[hybrid DFT (HSE06)] Ti2Ag in I4/mmm, (101) surface, 14.1 Å film: work function φ = 3.21 eV
[DFT (r2SCAN)] monoclinic Hf2NiSn in P21/m, monoclinic: Hf 5d orbital occupancy per atom = 3.0, normalized first moment of the occupied Hf 5d projected density of states about EF = -2.08 eV, Ni 3d orbital occupancy per atom = 8.7, normalized first moment of the occupied Ni 3d projected density of states about EF = -2.52 eV, Sn 5s orbital occupancy per atom = 1.3, normalized first moment of the occupied Sn 5s projected density of states about EF = -8.06 eV
[DFT (r2SCAN)] YCo2RuGa4 in R-3m: mean net atomic charge of Y from Bader analysis = 1.67 e, mean net atomic charge of Co from Bader analysis = -0.38 e, mean net atomic charge of Ru from Bader analysis = -0.75 e, mean net atomic charge of Ga from Bader analysis = -0.04 e
[HSE06 with spin–orbit coupling] cubic In2O7Sn2 in Fd-3m, cubic, conduction-band electrons: peak τ-scaled power factor σS²/τ at room temperature = 1.9 ×10¹⁰ W/(m K² s), peak τ-scaled power factor σS²/τ at 600 K = 5.2 ×10¹⁰ W/(m K² s), peak τ-scaled power factor σS²/τ at 900 K = 9.3 ×10¹⁰ W/(m K² s)
[DFT (r2SCAN)] orthorhombic Ga2Hf3Zn2 in Immm, orthorhombic: CIE 1976 lightness = 73, CIE a* = 1, CIELAB b* (+ yellow, − blue) = 2, chroma C* = 2
[r²SCAN+U] Pu3F8 in Pm-3m: orbital-resolved DOS at EF for Pu 6d (eV⁻¹ per Pu atom) = 0.039, orbital-resolved DOS at EF for Pu 5f (eV⁻¹ per Pu atom) = 2.66, orbital-resolved DOS at EF for F 2p (eV⁻¹ per F atom) = 0.017
[DFT (r2SCAN)] orthorhombic Al2CoSc in Cmcm, orthorhombic: mean net atomic charge of Sc from Bader analysis = 1.53 e, mean net atomic charge of Co from Bader analysis = -3.46 e, mean net atomic charge of Al from Bader analysis = 0.97 e
[DFT (r2SCAN)] cubic AlCu6Mg in Fm-3m, cubic: lowest zone-center optical phonon frequency (negative if imaginary) = 88.02 cm⁻¹
[DFT (r2SCAN)] ScZrGa4 in Immm: interband ε2 at 0.5 eV = 46, interband ε2 at 0.75 eV = 35, interband ε2 at 1 eV = 28, interband ε2 at 1.25 eV = 27, interband ε2 at 1.5 eV = 23, interband ε2 at 2 eV = 19
[DFT (r2SCAN)] LaAuSn in P63mc: −ε1/ε2 at 633 nm = 0.33, solar energy absorption of an opaque layer = 45 %, visible transmittance T_vis at a film thickness of 10 nm = 27 %, bandwidth of hyperbolic dispersion = 0.00 eV, interband ε2 averaged over 800–2500 nm = 20
[r²SCAN+U] In2V2O7 in Fd-3m: min. optical phonon freq. = -89 cm⁻¹
[PET-MAD-S 1.6+D3(BJ) (machine-learned potential)] monoclinic C2H6N4Se2 in P21/c, monoclinic: lowest zone-center optical phonon frequency (negative if imaginary) = 56.71 cm⁻¹
[DFT (r2SCAN)] rhombohedral O12PtTl2U3 in R-3m, rhombohedral: zz component of the Tl electric-field-gradient tensor in its principal axis system = -4.96 ×10²¹ V/m², η of the EFG at Tl = 0.00, zz component of the U electric-field-gradient tensor in its principal axis system = -12.9 ×10²¹ V/m², η of the EFG at U = 0.30
[r²SCAN+rVV10] trigonal CaI6Th in P-31c, trigonal: ΔEf = -1.56 eV atom⁻¹
[r²SCAN with HSE06 band edges] monoclinic Bi2O6Te in P21/c, monoclinic, F_O defect, 4e Wyckoff site, (x, y, z) = (0.26, 0.78, 0.1): ZPL (h⁺ capture at q = -1) = 2.80 eV, Franck–Condon shift for hole capture at charge -1 = 1.28 eV, mean phonon energy of the q → q + 1 hole-capture transition with q = -1 = 49 meV, lower bound to the Huang-Rhys S factor for hole capture at a centre in charge state -1 = 26.4, classical hole capture barrier from the configuration coordinate diagram (initial charge -1) = 0.45 eV, emission maximum assuming radiative hole capture by a center of charge -1 = 1.52 eV
[DFT (r2SCAN)] amorphous Si82Sr12Mg6 oxide (remark: a learned potential made the glass): energy of formation = -2.971 eV atom⁻¹